1. monoclinic HfO2 (P21/c), C on O's site next to interstitial F: hybrid DFT (HSE06) (remark: the host may rearrange around C_O–F_i(-1); C_O–F_i can rearrange into a lower defect) metastable transition level above valence band (-1/-2) 4.37 eV, metastable transition level below conduction band (-1/-2) 1.32 eV
2. hexagonal La2O3, complex formed by the La vacancy and Ge substituting for La: hybrid DFT (HSE06) (remark: the host may rearrange around Ge_La–v_La(0); Ge_La–v_La can rearrange into a lower defect) metastable transition level above valence band (0/-1) 1.67 eV, metastable transition level below conduction band (0/-1) 3.64 eV
3. ordered Hf0.5Zr0.5O2 (Pc), complex formed by Sr substituting for Hf and Al substituting for Zr, an ordered alloy: hybrid DFT (HSE06) (remark: the host may rearrange around Al_Zr–Sr_Hf(-1)) metastable transition level above valence band (-1/-2) 2.11 eV, metastable transition level below conduction band (-1/-2) 3.47 eV
4. HfSiO4 (I41/amd), F on O's site next to N on O's site: hybrid DFT (HSE06) metastable transition level above valence band (+4/+3) 0.21 eV, metastable transition level below conduction band (+4/+3) 7.03 eV, metastable transition level above valence band (0/-1) 6.74 eV, metastable transition level below conduction band (0/-1) 0.50 eV
5. BN (F-43m), C substituting for B: PBE0 metastable transition level above valence band (+1/0) 5.66 eV, metastable transition level above valence band (0/-1) 5.39 eV
6. beta-Si3N4, complex formed by the Si vacancy and C substituting for Si: DFT (r2SCAN) (remark: some electrons of C_Si–v_Si(-6) may be the host's own; C_Si–v_Si(-6) may not be converged; C_Si–v_Si can rearrange into a lower defect) metastable transition level above valence band (-5/-6) 4.25 eV
7. wurtzite GaN, complex formed by P substituting for N and Ca substituting for Ga: hybrid DFT (HSE06) (remark: Ca_Ga–P_N(+5) can rearrange into a lower defect; Ca_Ga–P_N(+5) may not be converged; Ca_Ga–P_N can rearrange into a lower defect) metastable transition level above valence band (+5/+4) 0.74 eV, metastable transition level below conduction band (+5/+4) 2.46 eV